compound & symmetry & theory & remark & result \\
\hline
AgBi6O4(AsO4)4 & P-1, no. 2 & r2SCAN & - & elastic stiffness C44 51.5 GPa; elastic stiffness C55 35.6 GPa; elastic stiffness C66 23.3 GPa; elastic stiffness C14 5.6 GPa; elastic stiffness C15 -13.3 GPa; elastic stiffness C16 -6.2 GPa \\
C6H16F2N2O6SU & P-1, no. 2 & r2SCAN+rVV10 & - & elastic stiffness C45 0.9 GPa; elastic stiffness C46 -2.3 GPa; elastic stiffness C56 -2.0 GPa \\
BaVO3 & Cm, no. 8 & r2SCAN+U & - & elastic stiffness C11 206 GPa; elastic stiffness C12 75.3 GPa; elastic stiffness C13 57.4 GPa; elastic stiffness C22 211 GPa; elastic stiffness C23 56.7 GPa; elastic stiffness C33 249 GPa \\
LaPd5Au2 & I4/mmm, no. 139 & r2SCAN & - & elastic stiffness C11 176 GPa; elastic stiffness C12 92.2 GPa; elastic stiffness C13 130 GPa; elastic stiffness C33 167 GPa; elastic stiffness C44 58.9 GPa; elastic stiffness C66 29.2 GPa \\
AgV2O6 & P-1 & r2SCAN & - & elastic stiffness C11 248 GPa; elastic stiffness C12 95.3 GPa; elastic stiffness C13 70.6 GPa; elastic stiffness C22 162 GPa; elastic stiffness C23 63.0 GPa; elastic stiffness C33 137 GPa \\
Y6As2PS3 & C2/m, no. 12 & r2SCAN & - & elastic stiffness C11 199 GPa; elastic stiffness C12 31.8 GPa; elastic stiffness C13 33.9 GPa; elastic stiffness C22 167 GPa; elastic stiffness C23 73.1 GPa; elastic stiffness C33 160 GPa \\
beta-VO(PO4) & - & r2SCAN & - & elastic stiffness C44 31.8 GPa; elastic stiffness C55 45.8 GPa; elastic stiffness C66 38.9 GPa \\
Zn3GeTe2F6 & C2 & r2SCAN & - & elastic stiffness C11 66.4 GPa; elastic stiffness C12 31.3 GPa; elastic stiffness C13 29.0 GPa; elastic stiffness C22 74.8 GPa; elastic stiffness C23 37.4 GPa; elastic stiffness C33 84.6 GPa \\
YAg2InO4 & P-3m1 & r2SCAN & - & elastic stiffness C11 175 GPa; elastic stiffness C12 69.7 GPa; elastic stiffness C13 82.7 GPa; elastic stiffness C33 289 GPa; elastic stiffness C44 9.5 GPa; elastic stiffness C14 -1.2 GPa \\
Ba7Pd2In2 & Cmmm, no. 65 & r2SCAN & elastically unstable & elastic stiffness C11 37.1 GPa; elastic stiffness C12 11.9 GPa; elastic stiffness C13 10.7 GPa; elastic stiffness C22 30.9 GPa; elastic stiffness C23 8.2 GPa; elastic stiffness C33 39.5 GPa \\
LaAsSe & P2_1/m, no. 11 & r2SCAN+rVV10 & - & elastic stiffness C44 37.5 GPa; elastic stiffness C55 35.8 GPa; elastic stiffness C66 68.0 GPa; elastic stiffness C15 -4.3 GPa; elastic stiffness C25 -2.0 GPa; elastic stiffness C35 -5.0 GPa \\
RuBiSb & P2_1/c, no. 14 & r2SCAN & - & elastic stiffness C44 108 GPa; elastic stiffness C55 84.0 GPa; elastic stiffness C66 43.7 GPa; elastic stiffness C15 -0.4 GPa; elastic stiffness C25 0.0 GPa; elastic stiffness C35 -0.5 GPa \\